Calculated properties

compound  symmetry  case  functional  remark  result  lab value
rhombohedral Sr₂AsBr  R3̄m  -  WC  -  minimum optical phonon frequency ω_min at the Γ point (imaginary modes negative) 69.87 cm-1  -
tetragonal VGeSi  P4/nmm  -  PET-OMat-S (machine-learned potential)  -  minimum optical phonon frequency ω_min at the Γ point (imaginary modes negative) 145.9 cm-1  -
tetragonal Al₂GaP₂As  I4̄m2  -  DFT-PBEsol  -  minimum optical phonon frequency ω_min at the Γ point (imaginary modes negative) 90.92 cm-1; lattice thermal conductivity (κxx + κyy + κzz)/3 at 300 K 38.31 W m⁻¹ K⁻¹; in-plane (⊥ c) lattice thermal conductivity at 300 K 43.16 W m⁻¹ K⁻¹; average κL at 300 K (isotopically pure) 39.10 W m⁻¹ K⁻¹  -
GaAlN2  P3m1  -  DFT-PBEsol  -  minimum optical phonon frequency ω_min at the Γ point (imaginary modes negative) 181.3 cm-1; lattice thermal conductivity (κxx + κyy + κzz)/3 at 300 K 172.7 W m⁻¹ K⁻¹; in-plane (⊥ c) lattice thermal conductivity at 300 K 197.6 W m⁻¹ K⁻¹; κL,c(300 K) 122.8 W m⁻¹ K⁻¹; average κL at 300 K (isotopically pure) 185.4 W m⁻¹ K⁻¹  -
cristobalite-like GeSe₂  I4̄2d  -  DFT-PBEsol  -  minimum optical phonon frequency ω_min at the Γ point (imaginary modes negative) 47.12 cm-1; lattice thermal conductivity (κxx + κyy + κzz)/3 at 300 K 1.940 W m⁻¹ K⁻¹; in-plane (⊥ c) lattice thermal conductivity at 300 K 1.627 W m⁻¹ K⁻¹; κL,c(300 K) 2.567 W m⁻¹ K⁻¹; average κL at 300 K (isotopically pure) 1.984 W m⁻¹ K⁻¹  -
tetragonal Ti₂Cd  I4/mmm  -0.8% (001) biaxial strain  MACE-MPA-0 (machine-learned potential)  -  minimum optical phonon frequency ω_min at the Γ point (imaginary modes negative) 104.7 cm-1  -
cuprite Cu₂O  -  uniaxial strain ε = +1.5% along [001]  PBE+D3  -  minimum optical phonon frequency ω_min at the Γ point (imaginary modes negative) 53.65 cm-1  -
zincblende InP  -  uniaxial strain ε = -0.5% along [111]  DFT-PBEsol  -  minimum optical phonon frequency ω_min at the Γ point (imaginary modes negative) 296.8 cm-1; lattice thermal conductivity (κxx + κyy + κzz)/3 at 300 K 62.36 W m⁻¹ K⁻¹; in-plane (⊥ c) lattice thermal conductivity at 300 K 62.72 W m⁻¹ K⁻¹; κL,c(300 K) 61.62 W m⁻¹ K⁻¹; average κL at 300 K (isotopically pure) 63.01 W m⁻¹ K⁻¹  unstrained InP (cubic, F-43m): thermal conductivity 70 W/(m K); unstrained InP (zincblende, F-43m): thermal conductivity 70 W/(m K) (298 K)
tetragonal Cu₂RhPt  P4mm  -  DFT-r2SCAN  -  minimum optical phonon frequency ω_min at the Γ point (imaginary modes negative) 108.9 cm-1  -
alpha-Sn  -  -1.5% (001) biaxial strain  DFT-PBEsol  -  minimum optical phonon frequency ω_min at the Γ point (imaginary modes negative) 185.5 cm-1  -
trigonal CdSiCS  P3m1  uniaxial strain ε = -0.5% along [0001]  SevenNet-0 (machine-learned potential)  -  minimum optical phonon frequency ω_min at the Γ point (imaginary modes negative) 96.28 cm-1  -
Ge3Si5  Cm  +1.5% uniaxial strain along [100]  DFT-PBEsol  -  minimum optical phonon frequency ω_min at the Γ point (imaginary modes negative) 76.46 cm-1  -
cubic double perovskite Ba₂ZnWO₆  -  -  DFT-PBEsol  -  minimum optical phonon frequency ω_min at the Γ point (imaginary modes negative) 102.0 cm-1; lattice thermal conductivity (κxx + κyy + κzz)/3 at 300 K 3.961 W m⁻¹ K⁻¹; average κL at 300 K (isotopically pure) 3.982 W m⁻¹ K⁻¹  -
wurtzite SiC  -  -  CHGNet 0.3.0 (machine-learned potential)  -  minimum optical phonon frequency ω_min at the Γ point (imaginary modes negative) 158.2 cm-1  -
monoclinic Fe₂CoNiB₄  Pm  -  PET-OMat-S (machine-learned potential)  -  minimum optical phonon frequency ω_min at the Γ point (imaginary modes negative) 188.7 cm-1  -
WC-type MoP  -  +3% (101̄0) biaxial strain  PET-OMat-S (machine-learned potential)  -  minimum optical phonon frequency ω_min at the Γ point (imaginary modes negative) 323.6 cm-1  -
CaAl2Si2-type BaMg2As2  P-3m1  -  DFT-PBEsol  -  minimum optical phonon frequency ω_min at the Γ point (imaginary modes negative) 91.49 cm-1; lattice thermal conductivity (κxx + κyy + κzz)/3 at 300 K 5.728 W m⁻¹ K⁻¹; in-plane (⊥ c) lattice thermal conductivity at 300 K 6.089 W m⁻¹ K⁻¹; κL,c(300 K) 5.005 W m⁻¹ K⁻¹; average κL at 300 K (isotopically pure) 5.798 W m⁻¹ K⁻¹  -
trigonal W₂MoReS₈  P3m1  -  GFN1-xTB (tight binding)  doubtful: it relaxed to a cell whose proportions differ from the given one's by over 8%  minimum optical phonon frequency ω_min at the Γ point (imaginary modes negative) 12.82 cm-1  -
tetragonal TaRuCo₂  P4/mmm  -  DFT-r2SCAN  -  minimum optical phonon frequency ω_min at the Γ point (imaginary modes negative) 143.9 cm-1  -
MgCdSe2  R3m  -  DFT-PBE  -  minimum optical phonon frequency ω_min at the Γ point (imaginary modes negative) 44.11 cm-1  -
P-Ti₃AlC  -  -  DFT-r2SCAN  -  minimum optical phonon frequency ω_min at the Γ point (imaginary modes negative) 223.0 cm-1  -
tetragonal InGaPAs  P4̄m2  -1.2% (110) biaxial strain  DFT-PBE  -  minimum optical phonon frequency ω_min at the Γ point (imaginary modes negative) 52.22 cm-1  -
TiVC  R3m  -  DFT-PBEsol  -  minimum optical phonon frequency ω_min at the Γ point (imaginary modes negative) 260.2 cm-1  -
tetragonal TiMo₅Pt₂  P4̄m2  -  DFT-PBEsol  -  minimum optical phonon frequency ω_min at the Γ point (imaginary modes negative) 91.99 cm-1  -